First-principles data

- diopside (CaMgSi2O6) in C2/c, Mg on Ca's site, in the growth that favours it most: r²SCAN with HSE06 band edges E_form (E_F at midgap) 0.31 eV
- magnesium metagermanate ilmenite, point defect N_O, under the most favorable growth conditions for the defect: r²SCAN with HSE06 band edges (remark: further charges may be stable) E_form (E_F at midgap) 3.28 eV